Crystal	Space group	Case	Theory	Remark	Result
C12H12Br2CdN2O2	No. 2	electrons in the conduction band	r2SCAN+SOC	-	thermoelectric power at 600 K and a carrier density of 1e+18 cm⁻³ -682 μV/K; thermoelectric power at 600 K and a carrier density of 1e+19 cm⁻³ -483 μV/K; thermoelectric power at 600 K and a carrier density of 1e+20 cm⁻³ -286 μV/K; thermoelectric power at 600 K and a carrier density of 1e+21 cm⁻³ -88 μV/K
W2BiSmO9	No. 62	on the r2SCAN structure	r2SCANh	4f levels left out	calculated E_gap 4.28 eV
FeB4	Pnnm	Fe 2p core level, reference: LaFePO, in space group 129	DFT-r2SCAN	-	binding energy relative to the Fermi level 708.04 eV; ΔBE 1.24 eV; core-level binding energy shift due to initial-state effects 1.21 eV; core-level shift due to final-state effects 0.03 eV
In2Cu2RhNiZr2	No. 115	-	DFT-r2SCAN	-	E_f -0.44 eV/atom
CuZnF4	C2/c	-	DFT-HSE06	-	largest sphere-integrated Cu moment magnitude 0.82 μB
AlRh3Y2	No. 166	-	DFT-HSE06	-	N(E) within ~0.2 eV of EF 0.336 states/eV per atom
Ag3TlNa2Br6	No. 12	-	r2SCAN+rVV10	-	hull distance 38 meV per atom; cohesive energy 2.86 eV/atom; density 5.55 g/cm³; ΔEf with SOC -0.925 eV/atom
CsH2N	No. 8	-	DFT (LDA)	-	lowest Γ-point phonon frequency excluding acoustic modes (imaginary reported as negative) 71.11 cm^-1
CrGaCdO4	No. 74	-	r2SCAN+U	-	principal EFG component Vzz at the Cr site -2.30 ×10²¹ V/m²; chromium electric field gradient (EFG) asymmetry parameter 0.01; magnitude of the Cr quadrupole coupling constant 8.34 MHz; highest NQR transition frequency for Cr 4.17 MHz
Si0.65B0.29Y0.06O0.951N0.583 glass	-	-	DFT-r2SCAN	a learned potential made the glass	dielectric constant κ (static) 6.122
Mn7Al12	P-1	-	DFT-r2SCAN	-	elastic modulus c45 11.8 GPa; elastic modulus c46 -4.0 GPa; elastic modulus c56 -0.4 GPa
Pt2Pd4La2B	No. 139	-	DFT-r2SCAN	elastically unstable	density 11.6 g/cm³
Cu2AgPS4	No. 31	F_S defect, site 4b at 0.22 0.66 0.63	r2SCAN with HSE06 band edges	-	E(-/+) - E_VBM 1.25 eV; E_CBM - E(-/+) 1.17 eV
SrBaLiO6I	No. 146	-	DFT-r2SCAN	-	optical anisotropy Δn (ne − no) 0.000
C14H30CoN2O16	No. 2	-	r2SCAN+U+rVV10	-	density of states effective mass for electrons 7.5 m₀; effective density of states in the conduction band at 300 K 5.1e+20 cm⁻³; gap to the next-higher conduction band in the same spin channel 0.55 eV; separation between Ec↑ and Ec↓ 0.03 eV; valence-band density-of-states effective mass 15 m₀; effective density of states in the valence band at 300 K 1.4e+21 cm⁻³
Cu4MgCa	No. 216	(211) facet	DFT-r2SCAN	-	surface energy γ 1.20 J/m^2
NiTaGe	No. 129	-	DFT-r2SCAN	-	intraband plasma frequency 2.84 eV; square root of the mean-square Fermi velocity 3.12 ×10⁵ m/s; figure of merit ρ0λ 22.2 ×10⁻¹⁶ Ω m²; ħω_p,min 2.72 eV; max. plasma freq. 3.08 eV; resistivity–mean free path product along the best axis 21.1 ×10⁻¹⁶ Ω m²
CuAgGeSe3	No. 9	-	DFT-r2SCAN	-	⟨V_Bader⟩(Ag) 23.1 Å³; ⟨V_Bader⟩(Cu) 15.3 Å³; ⟨V_Bader⟩(Ge) 17.0 Å³; ⟨V_Bader⟩(Se) 28.6 Å³
PX-phase lead titanate	-	V_Pb defect	r2SCAN with HSE06 band edges	further charges may be stable	E(2-/+) - E_VBM 0.82 eV; E_CBM - E(2-/+) 2.69 eV
CdHgAsP3	No. 5	-	DFT-HSE06	-	calculated smallest direct gap 0.95 eV
Nb2ZrN	No. 129	-	PET-OMat-S (machine-learned potential)	-	K0 184 GPa
GaZn2SrSi	No. 44	-	DFT-r2SCAN	-	L* (CIELAB colour) 78; a* coordinate in CIELAB color space -5; b* value -4; chroma C* 7
Sr8Mn2FeN8	C2/m	-	DFT-r2SCAN	-	net magnetic moment μ 0.00 Bohr magnetons per atom
Al3InAs4	No. 215	(210) facet, terminated by a half-occupied layer of InAl, with As beneath, from the bulk band edges	DFT-HSE06	-	conduction band minimum below the vacuum level 3.49 eV